Simulation summary

r²SCAN + spin-orbit coupling predicts that C8H20ClLiO8 (C2/c, #15) has a valence spin splitting of 0.00 meV, a valence spin splitting coefficient α of 0.00 eV Å, a conduction spin splitting of 0.00 meV and a conduction spin splitting coefficient α of 0.00 eV Å.

r²SCAN shifted to the HSE06 gap predicts that AcTh2GeN5 (I4/mcm, #140) has an onset of direct absorption at 1 per μm of 2.81 eV, a computed onset above band gap of 0.04 eV, an onset of direct absorption at 10 per μm of 3.73 eV, a direct absorption at 589 nm of 0.00 per μm and an efficiency of an ideal solar cell 0.5 μm thick by direct absorption of 5.6 %.

r2SCAN meta-GGA gives KAgP2O6 (P21/c, #14) an electron mass (along b) of 0.54 m_e, an electron mass (at 3° from [101]) of 0.56 m_e and an electron mass (at 10° from [10−1]) of 0.59 m_e.

r2SCAN meta-GGA predicts that Ti5VN6 (C2/m) has a bulk modulus of 286 GPa.